Simulation summary

formula; theory; remark; result
Hg0.125Zn0.8125Mg0.0625Te/In0.1875Al0.6875Ga0.125Sb on GaSb(110); HSE06+SOC; this method failed a lab check: barrier for electrons; conduction band step from Hg0.125Zn0.8125Mg0.0625Te to In0.1875Al0.6875Ga0.125Sb 0.0297 eV
junction between GaSb and In0.5625Al0.4375As0.9375Sb0.0625, pseudomorphic on GaSb(001); HSE06+SOC; -; "conduction band step from GaSb to In0.5625Al0.4375As0.9375Sb0.0625 -0.379 eV; valence band step from In0.5625Al0.4375As0.9375Sb0.0625 to GaSb 0.635 eV; calculated band gap of GaSb 0.589 eV; calculated band gap of In0.5625Al0.4375As0.9375Sb0.0625 0.845 eV"
junction between NaTaO3 and PbSnO3, pseudomorphic on GdScO3(001); a dielectric-dependent hybrid+SOC; this method failed a lab check: barrier for electrons; conduction band step from NaTaO3 to PbSnO3 -0.281 eV
junction between Zn0.4375Mg0.5625S0.6875Te0.3125 and Zn0.875Cd0.125S0.25Se0.75, pseudomorphic on GaAs(001); HSE06+SOC; -; "conduction band step from Zn0.4375Mg0.5625S0.6875Te0.3125 to Zn0.875Cd0.125S0.25Se0.75 -0.427 eV; valence band step from Zn0.875Cd0.125S0.25Se0.75 to Zn0.4375Mg0.5625S0.6875Te0.3125 0.327 eV; calculated band gap of Zn0.4375Mg0.5625S0.6875Te0.3125 2.40 eV; calculated band gap of Zn0.875Cd0.125S0.25Se0.75 2.30 eV"
junction between ZnxMg1−xTe (x = 0.8125) and GaSb, pseudomorphic on GaSb(110); HSE06+SOC; this method failed a lab check: barrier for electrons; conduction band step from Zn0.8125Mg0.1875Te to GaSb -0.594 eV
junction between AlAs1−xSbx (x = 0.25) and InxAl1−xAs (x = 0.3125), pseudomorphic on In0.3125Al0.6875As(001); HSE06+SOC; -; "conduction band step from AlAs0.75Sb0.25 to In0.3125Al0.6875As 0.107 eV; valence band step from In0.3125Al0.6875As to AlAs0.75Sb0.25 0.164 eV; calculated band gap of AlAs0.75Sb0.25 1.61 eV; calculated band gap of In0.3125Al0.6875As 1.88 eV"
junction between SrSnxTi1−xO3 (x = 0.25) and CaSnO3, pseudomorphic on SrTiO3(001); a dielectric-dependent hybrid+SOC; this method failed a lab check: barrier for electrons; conduction band step from SrSn0.25Ti0.75O3 to CaSnO3 0.598 eV
junction between ZnS1−xTex (x = 0.375) and Hg0.5Zn0.4375Mg0.0625S, pseudomorphic on MgS(001); HSE06+SOC; -; "conduction band step from ZnS0.625Te0.375 to Hg0.5Zn0.4375Mg0.0625S -1.16 eV; valence band step from Hg0.5Zn0.4375Mg0.0625S to ZnS0.625Te0.375 0.761 eV; calculated band gap of ZnS0.625Te0.375 2.03 eV; calculated band gap of Hg0.5Zn0.4375Mg0.0625S 1.63 eV"
junction between In0.4375Al0.5625As0.25P0.75 and In0.0625Al0.5625Ga0.375As0.875P0.125, pseudomorphic on GaAs(001); HSE06+SOC; -; "conduction band step from In0.4375Al0.5625As0.25P0.75 to In0.0625Al0.5625Ga0.375As0.875P0.125 0.148 eV; valence band step from In0.0625Al0.5625Ga0.375As0.875P0.125 to In0.4375Al0.5625As0.25P0.75 -0.278 eV; calculated band gap of In0.4375Al0.5625As0.25P0.75 2.08 eV; calculated band gap of In0.0625Al0.5625Ga0.375As0.875P0.125 1.95 eV"
junction between In0.125Al0.1875Ga0.6875As and GaAs1−xPx (x = 0.1875), pseudomorphic on GaAs(001); HSE06+SOC; -; "conduction band step from In0.125Al0.1875Ga0.6875As to GaAs0.8125P0.1875 0.0692 eV; valence band step from GaAs0.8125P0.1875 to In0.125Al0.1875Ga0.6875As 0.00658 eV; calculated band gap of In0.125Al0.1875Ga0.6875As 1.38 eV; calculated band gap of GaAs0.8125P0.1875 1.46 eV"
junction between InxAl1−xP (x = 0.125) and GaAs1−xPx (x = 0.375), pseudomorphic on Al0.5625Ga0.4375P(001); HSE06+SOC; -; "conduction band step from In0.125Al0.875P to GaAs0.625P0.375 0.529 eV; valence band step from GaAs0.625P0.375 to In0.125Al0.875P -0.899 eV; calculated band gap of In0.125Al0.875P 2.121 eV; calculated band gap of GaAs0.625P0.375 1.750 eV"
junction between Si0.75Ge0.125Sn0.125 and Si1−xGex (x = 0.1875), pseudomorphic on Si0.75Ge0.25(001); HSE06+SOC; -; "conduction band step from Si0.75Ge0.125Sn0.125 to Si0.8125Ge0.1875 -0.0139 eV; valence band step from Si0.8125Ge0.1875 to Si0.75Ge0.125Sn0.125 0.374 eV; calculated band gap of Si0.75Ge0.125Sn0.125 0.647 eV; calculated band gap of Si0.8125Ge0.1875 1.01 eV"